DFT results

At the r2SCAN level, Sn₃CdPb₂Se₆ (C2/m) shows a volume of the unit cell (Z = 2) of 664.7 Å³.
At the LDA level, Sn6STe5 (P-3m1) shows a volume of the unit cell (Z = 1) of 349.5 Å³.
According to r2SCAN, Al₄GaPSb₄ (R3m) has a volume of the unit cell (hexagonal axes) of 823.2 Å³ and a number of formula units Z of 3.
According to r2SCAN, ZnNi₃Y₄ (Pm) has a volume of the unit cell (8 atoms) of 166.6 Å³.
According to PBEsol, MgRbH₂F (P4/mmm) has a volume of the unit cell (Z = 1) of 67.23 Å³.
At the rev-vdW-DF2 level, GaSc₃Se₄Te₂ (C2) shows a volume of the unit cell (20 atoms) of 530.3 Å³ and a volume per atom of 26.51 Å³.
According to r2SCAN+U, MgFe₃P₃O₁₂ (P1) has a volume of the unit cell of 260.3 Å³ and a number of formula units Z of 1.
According to PBEsol, Zn₄CdSTe₄ (Imm2) has a volume of the unit cell of 560.3 Å³ and a number of formula units Z of 2.
At the HSE06 level, Pd₂PtAl₅ (I4/mmm) shows a volume of the unit cell (Z = 2) of 232.8 Å³.
According to HSE06, ScCuCs₂Cl₆ (Fm3̄m) has a volume of the unit cell (40 atoms) of 1084 Å³.
According to r2SCAN+rVV10, BiY₂ (I4/mmm) has a volume of the unit cell (12 atoms) of 352.1 Å³ and a volume per atom of 29.34 Å³.
At the r2SCAN level, Zr₆Hf₂C₇ (P4₃32) shows a volume of the unit cell (Z = 4) of 831.0 Å³.